{"formula": "Ta5Mo4Zn", "sg": "P4/mmm", "xc": "r2SCAN", "real part ε_1 of the complex permittivity for 633 nm light": 0.29, "ε_2 at 633 nm": 26}
{"formula": "La2RhAu3Al4", "sg": "No. 115", "xc": "r2SCAN", "n(La 5d) per atom summed over filled states": 2.1, "mean energy of the filled lanthanum 5d states measured from the Fermi level [eV]": -2.41, "n(La 4f) per atom summed over filled states": 0.2, "mean energy of the filled lanthanum 4f states measured from the Fermi level [eV]": -1.93, "n(Rh 4d) per atom summed over filled states": 8.5, "mean energy of the filled rhodium 4d states measured from the Fermi level [eV]": -2.42}
{"formula": "α-Li2O (110)", "case": "11.3 Å film", "xc": "r2SCAN", "surface ionization potential [eV]": 5.10}
{"formula": "Cs8Rb9O4 (10-13)", "sg": "No. 147", "xc": "r²SCAN+rVV10", "remark": "perhaps lowered by a distortion", "surface formation energy [J/m^2]": 0.14}